Computed values

r²SCAN+rVV10 shifted to the HSE06 gap run on C10H4ClNO2S2 (space group Pnma) finished: calculated energy difference ΔE (absorption onset minus band gap) = 0.28 eV, energy at which direct absorption first reaches 10 per micrometre = 2.21 eV, direct absorption coefficient at 589 nm = 5.8 per μm, ideal solar cell efficiency η (thickness L = 0.5 μm, direct absorption) = 19.7 %
r²SCAN shifted to the HSE06 gap run on Cu2Y2O2TeS (space group P4mm) finished: calculated energy difference ΔE (absorption onset minus band gap) = 0.34 eV, energy at which direct absorption first reaches 10 per micrometre = 3.40 eV, direct absorption coefficient at 589 nm = 0.71 per μm, ideal solar cell efficiency η (thickness L = 0.5 μm, direct absorption) = 16.2 %
r²SCAN+rVV10 shifted to the HSE06 gap run on Sn2InMnS5 (space group P21) finished: calculated energy difference ΔE (absorption onset minus band gap) = 0.26 eV, energy at which direct absorption first reaches 10 per micrometre = 1.36 eV, direct absorption coefficient at 589 nm = 7.6 per μm, ideal solar cell efficiency η (thickness L = 0.5 μm, direct absorption) = 15.4 %
r²SCAN+rVV10 shifted to the HSE06 gap run on GaBa2GeP (space group P21/m) finished: calculated energy difference ΔE (absorption onset minus band gap) = 0.40 eV, energy at which direct absorption first reaches 10 per micrometre = 0.97 eV, direct absorption coefficient at 589 nm = 29 per μm, ideal solar cell efficiency η (thickness L = 0.5 μm, direct absorption) = 6.5 %
r²SCAN shifted to the HSE06 gap + SOC run on TlLiPo (space group P4/nmm) finished: calculated energy difference ΔE (absorption onset minus band gap) = 0.40 eV, energy at which direct absorption first reaches 10 per micrometre = 1.38 eV, direct absorption coefficient at 589 nm = 49 per μm, ideal solar cell efficiency η (thickness L = 0.5 μm, direct absorption) = 17.8 %
r²SCAN+rVV10 shifted to the HSE06 gap run on Tm2Te3 (space group Fddd) (remark: 4f levels left out) finished: calculated energy difference ΔE (absorption onset minus band gap) = 0.99 eV, energy at which direct absorption first reaches 10 per micrometre = 2.38 eV, direct absorption coefficient at 589 nm = 1.1 per μm, ideal solar cell efficiency η (thickness L = 0.5 μm, direct absorption) = 10.6 %
r²SCAN+U shifted to the HSE06 gap run on Re3NiLa5O16 (space group P-1) finished: calculated energy difference ΔE (absorption onset minus band gap) = 0.17 eV, energy at which direct absorption first reaches 10 per micrometre = 2.14 eV, direct absorption coefficient at 589 nm = 6.2 per μm, ideal solar cell efficiency η (thickness L = 0.5 μm, direct absorption) = 26.3 %
r²SCAN shifted to the HSE06 gap + SOC run on NaFrTe (space group P4/nmm) finished: calculated energy difference ΔE (absorption onset minus band gap) = 0.22 eV, energy at which direct absorption first reaches 10 per micrometre = 3.45 eV, direct absorption coefficient at 589 nm = 0.00 per μm, ideal solar cell efficiency η (thickness L = 0.5 μm, direct absorption) = 12.7 %
r²SCAN+rVV10 shifted to the HSE06 gap run on TiKCsSe3 (space group C2/m) finished: calculated energy difference ΔE (absorption onset minus band gap) = 0.11 eV, energy at which direct absorption first reaches 10 per micrometre = 3.08 eV, direct absorption coefficient at 589 nm = 0.094 per μm, ideal solar cell efficiency η (thickness L = 0.5 μm, direct absorption) = 17.5 %
r²SCAN shifted to the HSE06 gap run on ErHo2Li3Se6 (space group C2/m) (remark: 4f levels left out) finished: calculated energy difference ΔE (absorption onset minus band gap) = 1.18 eV, energy at which direct absorption first reaches 10 per micrometre = 3.63 eV, direct absorption coefficient at 589 nm = 0.00 per μm, ideal solar cell efficiency η (thickness L = 0.5 μm, direct absorption) = 0.6 %
r²SCAN shifted to the HSE06 gap run on Pu4SrO12 (space group C2/m) finished: calculated energy difference ΔE (absorption onset minus band gap) = 0.03 eV, energy at which direct absorption first reaches 10 per micrometre = 2.18 eV, ideal solar cell efficiency η (thickness L = 0.5 μm, direct absorption) = 21.7 %
r²SCAN shifted to the HSE06 gap run on Al4InCuS8 (space group R3m) finished: calculated energy difference ΔE (absorption onset minus band gap) = 0.37 eV, energy at which direct absorption first reaches 10 per micrometre = 4.30 eV, direct absorption coefficient at 589 nm = 0.049 per μm, ideal solar cell efficiency η (thickness L = 0.5 μm, direct absorption) = 12.9 %
r²SCAN+rVV10 shifted to the HSE06 gap run on Rb2K2SI2 (space group I4/mmm) finished: calculated energy difference ΔE (absorption onset minus band gap) = 0.24 eV, energy at which direct absorption first reaches 10 per micrometre = 4.96 eV, direct absorption coefficient at 589 nm = 0.00 per μm, ideal solar cell efficiency η (thickness L = 0.5 μm, direct absorption) = 9.9 %
r²SCAN+U shifted to the HSE06 gap run on Mn2Ti3SbP6O24 (space group R3) finished: calculated energy difference ΔE (absorption onset minus band gap) = 0.08 eV, energy at which direct absorption first reaches 10 per micrometre = 2.33 eV, direct absorption coefficient at 589 nm = 0.037 per μm, ideal solar cell efficiency η (thickness L = 0.5 μm, direct absorption) = 9.1 %
r²SCAN+rVV10 shifted to the HSE06 gap run on WCs2Se4 (space group Pnma) finished: calculated energy difference ΔE (absorption onset minus band gap) = 0.13 eV, energy at which direct absorption first reaches 10 per micrometre = 2.58 eV, direct absorption coefficient at 589 nm = 0.00 per μm, ideal solar cell efficiency η (thickness L = 0.5 μm, direct absorption) = 14.4 %
r²SCAN+rVV10 shifted to the HSE06 gap run on Rb4SmTm3Se8 (space group R-3m) (remark: 4f levels left out) finished: calculated energy difference ΔE (absorption onset minus band gap) = 0.73 eV, energy at which direct absorption first reaches 10 per micrometre = 3.56 eV, direct absorption coefficient at 589 nm = 0.00 per μm, ideal solar cell efficiency η (thickness L = 0.5 μm, direct absorption) = 2.1 %
r²SCAN shifted to the HSE06 gap run on Pu2AgLiS4 (space group P2/m) finished: calculated energy difference ΔE (absorption onset minus band gap) = 0.62 eV, energy at which direct absorption first reaches 10 per micrometre = 2.53 eV, direct absorption coefficient at 589 nm = 0.00 per μm, ideal solar cell efficiency η (thickness L = 0.5 μm, direct absorption) = 11.3 %
r²SCAN shifted to the HSE06 gap run on RhAuSe2 (space group R-3m) finished: calculated energy difference ΔE (absorption onset minus band gap) = 1.14 eV, energy at which direct absorption first reaches 10 per micrometre = 2.06 eV, direct absorption coefficient at 589 nm = 12 per μm, ideal solar cell efficiency η (thickness L = 0.5 μm, direct absorption) = 7.2 %
r²SCAN+rVV10 shifted to the HSE06 gap run on C10H6Br2 (space group Pnma) finished: calculated energy difference ΔE (absorption onset minus band gap) = 0.21 eV, energy at which direct absorption first reaches 10 per micrometre = 3.12 eV, direct absorption coefficient at 589 nm = 0.089 per μm, ideal solar cell efficiency η (thickness L = 0.5 μm, direct absorption) = 14.6 %
r²SCAN shifted to the HSE06 gap run on IrNpPbO6 (space group P-31c) finished: calculated energy difference ΔE (absorption onset minus band gap) = 0.07 eV, energy at which direct absorption first reaches 10 per micrometre = 2.00 eV, direct absorption coefficient at 589 nm = 16 per μm, ideal solar cell efficiency η (thickness L = 0.5 μm, direct absorption) = 29.3 %
r²SCAN+rVV10 shifted to the HSE06 gap run on BiCuP2Se6 (space group R-3) finished: calculated energy difference ΔE (absorption onset minus band gap) = 0.59 eV, energy at which direct absorption first reaches 10 per micrometre = 2.60 eV, direct absorption coefficient at 589 nm = 0.14 per μm, ideal solar cell efficiency η (thickness L = 0.5 μm, direct absorption) = 12.8 %
r²SCAN shifted to the HSE06 gap run on BeCaAsF (space group P4/nmm) finished: calculated energy difference ΔE (absorption onset minus band gap) = 0.96 eV, energy at which direct absorption first reaches 10 per micrometre = 3.38 eV, direct absorption coefficient at 589 nm = 0.038 per μm, ideal solar cell efficiency η (thickness L = 0.5 μm, direct absorption) = 7.3 %
r²SCAN+U+rVV10 shifted to the HSE06 gap run on FeCuI4 (space group I-4) finished: calculated energy difference ΔE (absorption onset minus band gap) = 0.08 eV, energy at which direct absorption first reaches 10 per micrometre = 1.99 eV, direct absorption coefficient at 589 nm = 27 per μm, ideal solar cell efficiency η (thickness L = 0.5 μm, direct absorption) = 24.1 %
r²SCAN+rVV10 shifted to the HSE06 gap run on SnAgLaTe3 (space group Cmcm) finished: calculated energy difference ΔE (absorption onset minus band gap) = 0.79 eV, energy at which direct absorption first reaches 10 per micrometre = 2.01 eV, direct absorption coefficient at 589 nm = 14 per μm, ideal solar cell efficiency η (thickness L = 0.5 μm, direct absorption) = 13.5 %
r²SCAN shifted to the HSE06 gap + SOC run on TaBiCa2O6 (space group P21/m) finished: calculated energy difference ΔE (absorption onset minus band gap) = 0.14 eV, energy at which direct absorption first reaches 10 per micrometre = 3.33 eV, direct absorption coefficient at 589 nm = 0.00 per μm, ideal solar cell efficiency η (thickness L = 0.5 μm, direct absorption) = 12.9 %
r²SCAN+rVV10 shifted to the HSE06 gap run on C32H20N4 (space group P-1) finished: calculated energy difference ΔE (absorption onset minus band gap) = 0.17 eV, energy at which direct absorption first reaches 10 per micrometre = 2.47 eV, direct absorption coefficient at 589 nm = 0.00 per μm, ideal solar cell efficiency η (thickness L = 0.5 μm, direct absorption) = 11.3 %
r²SCAN shifted to the HSE06 gap run on GaScCu2O4 (space group P-3m1) finished: calculated energy difference ΔE (absorption onset minus band gap) = 1.56 eV, energy at which direct absorption first reaches 10 per micrometre = 4.14 eV, direct absorption coefficient at 589 nm = 0.00 per μm, ideal solar cell efficiency η (thickness L = 0.5 μm, direct absorption) = 0.1 %
r²SCAN+rVV10 shifted to the HSE06 gap run on PaNaKTe3 (space group P21/m) finished: calculated energy difference ΔE (absorption onset minus band gap) = 0.19 eV, energy at which direct absorption first reaches 10 per micrometre = 3.31 eV, direct absorption coefficient at 589 nm = 0.74 per μm, ideal solar cell efficiency η (thickness L = 0.5 μm, direct absorption) = 14.6 %
r²SCAN+rVV10 shifted to the HSE06 gap run on PbBi2Se2S2 (space group R-3m) finished: calculated energy difference ΔE (absorption onset minus band gap) = 0.54 eV, energy at which direct absorption first reaches 10 per micrometre = 1.97 eV, direct absorption coefficient at 589 nm = 12 per μm, ideal solar cell efficiency η (thickness L = 0.5 μm, direct absorption) = 19.4 %
r²SCAN shifted to the HSE06 gap run on SnAlCuSe4 (space group Imma) finished: calculated energy difference ΔE (absorption onset minus band gap) = 0.20 eV, energy at which direct absorption first reaches 10 per micrometre = 1.76 eV, direct absorption coefficient at 589 nm = 13 per μm, ideal solar cell efficiency η (thickness L = 0.5 μm, direct absorption) = 19.8 %
r²SCAN shifted to the HSE06 gap run on IrBaF6 (space group R-3m) finished: calculated energy difference ΔE (absorption onset minus band gap) = 0.08 eV, energy at which direct absorption first reaches 10 per micrometre = 2.34 eV, direct absorption coefficient at 589 nm = 0.00 per μm, ideal solar cell efficiency η (thickness L = 0.5 μm, direct absorption) = 6.3 %
r²SCAN+U shifted to the HSE06 gap run on FeV3Sb2(PO4)6 (space group P1) finished: calculated energy difference ΔE (absorption onset minus band gap) = 0.07 eV, energy at which direct absorption first reaches 10 per micrometre = 4.71 eV, direct absorption coefficient at 589 nm = 0.00 per μm, ideal solar cell efficiency η (thickness L = 0.5 μm, direct absorption) = 9.5 %